Simulation summary

Within r²SCAN, BaGa$_{4}$O$_{7}$ (P6$_{3}$/m) (at 300 K) is found to have a median free path (heat carriers) of 60 nm, a median speed (heat carriers) of 3.2 km/s and a median lifetime (heat carriers) of 17 ps.
Within r²SCAN+U, AgNiInF$_{6}$ (P-31c) is found to have a shear modulus of 15.7 GPa, a Young's modulus of 42.8 GPa, a Poisson ratio of 0.36, a density of 5.04 g/cm³, a hydrostatic bulk modulus of 42.2 GPa and a universal anisotropy index of 1.5.
Within r²SCAN+rVV10 shifted to the HSE06 gap, LiPbGdSe$_{3}$ (C2/m) is found to have a theoretical onset above band gap of 0.41 eV, an onset of direct absorption at 10 per μm of 2.88 eV, a direct absorption at 589 nm of 0.32 per μm and an efficiency of an ideal solar cell 0.5 μm thick by direct absorption of 14.5 %.
Ba$_{2}$YInSe$_{5}$ (Cmc2$_{1}$) was studied in r²SCAN+rVV10, where its rms displacement at 298 K (In, a) equals 0.103 Å, its rms displacement at 298 K (In, b) equals 0.128 Å, its rms displacement at 298 K (In, c) equals 0.115 Å, its rms displacement at 298 K (Se, a) equals 0.101 Å, its rms displacement at 298 K (Se, b) equals 0.109 Å and its rms displacement at 298 K (Se, c) equals 0.108 Å.
FeCo3Ge (Cmcm) (at 4 GPa) was studied in r²SCAN, where its net magnetic moment equals 1.50 μB per atom.
Within r²SCAN+rVV10 with HSE06 band edges, a substitutional lanthanum impurity at the mercury site (La$_{Hg}$) in mercury telluride (P3$_{2}$21) (in the growth that favours it most) (remark: further charges may be stable) is found to have a formation energy with Fermi level at valence band top (charge +1) of 0.65 eV and a formation energy with Fermi level at valence band top (charge -1) of 2.46 eV.
TaGa$_{2}$ (I4$_{1}$/amd) was studied in r²SCAN, where its field gradient Vzz (Ta) equals 1.94 ×10²¹ V/m², its field gradient's asymmetry (Ta) equals 0.89, its quadrupole coupling size (Ta) equals 149 MHz and its highest NQR line (Ta) equals 29.2 MHz.
Within r²SCAN+rVV10, neutral interstitial lithium (Li$_{i}$) in aluminum chloride (R-3) (32-atom cell, Al-rich) (remark: doubtful) is found to have a formation energy of 0.99 eV.
C23H14Br2O (P-1) was studied in r²SCAN+rVV10, where its energy above hull equals 199 meV/atom, its cohesive energy equals 5.39 eV/atom and its density equals 1.77 g/cm³.
Within r²SCAN with HSE06 band edges, Al on Mg's site in MgMoN2 (P63/mmc) (in the growth that favours it most) (remark: further charges may be stable) is found to have a formation energy with Fermi level at valence band top (charge +1) of 0.30 eV and a formation energy with Fermi level at valence band top (charge 0) of 1.51 eV.
Within LDA, Ba$_{2}$YGaTe$_{5}$ (Cmc2$_{1}$) is found to have a formation energy of -1.32 eV per atom.
Within r²SCAN, Cs2PdBr3Cl (Amm2) (remark: doubtful) is found to have a hole mass (harmonic mean over directions) of 3.925 m_e.
Free carriers (electrons) in Na$_{2}$Cd$_{3}$(P$_{2}$O$_{7}$)$_{2}$ (P-1) was studied in HSE06 with spin–orbit coupling, where its highest power factor over relaxation time (300 K) equals 2.9 ×10¹⁰ W/(m K² s), its highest power factor over relaxation time (600 K) equals 7.9 ×10¹⁰ W/(m K² s) and its highest power factor over relaxation time (900 K) equals 14 ×10¹⁰ W/(m K² s).
Within r²SCAN+U, ZnAlVO$_{4}$ (Imma) is found to have an isochoric specific heat at 298 K of 0.604 J/(g K).
Within HSE06, a neutral C interstitial in VNi2Si3 (P-4m2) (24-atom cell, from the pure elements) (remark: doubtful: it includes the strain energy of another functional's geometry) is found to have a formation energy of 1.37 eV.
Within r²SCAN+rVV10, Sb$_{4}$O$_{5}$F$_{2}$ (P2$_{1}$) is found to have an energy above hull of 38 meV/atom, a cohesive energy of 4.15 eV/atom, a density of 5.20 g/cm³ and a formation energy with spin-orbit coupling of -1.668 eV/atom.
Within r²SCAN+U, Ba$_{2}$Tb$_{2}$Mn$_{4}$O$_{11}$ (Ibam) (remark: 4f levels left out) is found to have an energy above hull of 3 meV/atom, a density of 6.94 g/cm³ and a net moment without 4f moments of 0.00 μB per formula unit.
Within r²SCAN, ScTi$_{2}$In (Cmcm) is found to have a mean Bader charge (Sc) of 1.30 e, a mean Bader charge (Ti) of 0.30 e and a mean Bader charge (In) of -1.90 e.
Within rev-vdW-DF2, Sn$_{2}$BiNbO$_{6}$ (R3) (+4.5% uniaxial strain along [11-20]) is found to have a theoretical band gap of 1.97 eV.
Within r²SCAN, Ba4Ti11O26 (P1) is found to have a formation energy of -3.36 eV per atom.
Within r²SCAN+U, Li$_{4}$MnV$_{3}$O$_{8}$ (C2/m) is found to have a hole mass (at 26° from the normal to the bc plane) of 1.8 m_e, a hole mass (along b) of 5.8 m_e and a hole mass (at 11° from [10−1]) of 18 m_e.
Li2AgSbS4 (I-42m) was studied in PBEsol+D3(BJ), where its theoretical smallest direct gap equals 1.394 eV.
Within HSE06 with spin–orbit coupling, free carriers (electrons) in Ba$_{2}$YCu$_{5}$S$_{6}$ (C2/m) is found to have a Seebeck coefficient at 900 K (doping 1e+18 per cm³) of -614 μV/K, a Seebeck coefficient at 900 K (doping 1e+19 per cm³) of -416 μV/K, a Seebeck coefficient at 900 K (doping 1e+20 per cm³) of -220 μV/K and a Seebeck coefficient at 900 K (doping 1e+21 per cm³) of -79 μV/K.
Within Meep, on r²SCAN with the gap of G₀W₀@r²SCAN, Ga$_{2}$Ge$_{2}$S$_{7}$ (Cmc2$_{1}$) (gap: G0W0, wavelength: 193, period: 100, width: 30, height: 150) is found to have a wire-grid extinction ratio at 193 nm of 35.3 dB and a wire-grid transmittance at 193 nm of 18 %.
CaGa$_{2}$P$_{2}$O$_{7}$ (R32) (on the lattice of CaGa2As2O7) was studied in r²SCAN+rVV10, where its theoretical smallest direct gap equals 3.683 eV.
MnPd$_{5}$Au$_{2}$ (Pbam) was studied in r²SCAN, where its net magnetic moment equals 0.00 μB per atom.
Within GW (G₀W₀@r²SCAN), Cu2V2O7 (P-1) is found to have a quasiparticle weight at valence top of 0.68 and a quasiparticle weight at conduction bottom of 0.65.
Within r²SCAN+U, SrPuBr$_{6}$ (R-3) is found to have a magnetisation of 0.16 T.
A random solid solution of Ti$_{2}$GaC$_{0.75}$N$_{0.25}$ (P6$_{3}$/mmc) was studied in r²SCAN, where its mean nearest neighbour distances (Ti–C) equals 2.10 Å and its mean nearest neighbour distances (Ti–N) equals 2.09 Å.
Within r²SCAN+U, Al$_{2}$V$_{4}$O$_{9}$ (C2/c) is found to have an energy above hull of 30 meV/atom and a density of 4.63 g/cm³.
Within r²SCAN-L, TaMn$_{2}$S$_{6}$ (C2/m) (remark: doubtful: it includes the strain energy of another functional's geometry) is found to have a formation energy of -0.91 eV per atom.
Within LDA, Fe$_{3}$Co$_{2}$Ni$_{7}$ (C2) is found to have a net magnetic moment of 1.24 μB per atom.